DFT results

## PdAg [Fd$\bar{3}$m]
r2SCAN results
volume of the unit cell (Z = 16): 510.2 Å³

## IrZn$_3$ [I4/mmm]
r2SCAN results
volume of the unit cell: 108.6 Å³
number of atoms in the cell: 8

## lanthanum aluminum oxide [I4/mcm]
SevenNet-l3i5+D3(BJ) (machine-learned potential) results
volume of the unit cell: 217.9 Å³
number of atoms in the cell: 20

## TaNb$_2$Mn [Immm]
HISS results
volume of the unit cell: 129.2 Å³
number of atoms in the cell: 8
volume per atom: 16.15 Å³

## Au2Ag4Y4CaSr [Imm2, no. 44]
r2SCAN results
volume of the unit cell: 588.5 Å³
number of atoms in the cell: 24
volume per atom: 24.52 Å³

## Ti$_3$NiRh$_2$ [P4/mmm]
LDA results
volume of the unit cell: 81.84 Å³
number of atoms in the cell: 6

## hafnium germanate [Cmmm]
PBE results
volume of the unit cell: 135.3 Å³
number of atoms in the cell: 12

## BeCd$_3$TeSe$_3$ [R3m]
r2SCAN results
volume of the unit cell (hexagonal axes): 647.7 Å³
number of atoms in the cell: 24
volume per atom: 26.99 Å³